Within DFT (r2SCAN), tetragonal LiYSb<sub>2</sub> in P4/nmm (NM calculation) is found to have a ΔH<sub>f</sub> of -0.93 eV/atom.
Within DFT (r2SCAN), åkermanite (dicalcium magnesium disilicate) is found to have a ΔH<sub>f</sub> of -3.22 eV/atom. Experimentally, it has a formation enthalpy of -3865.6 kJ/mol (akermanite, 298 K, calorimetry).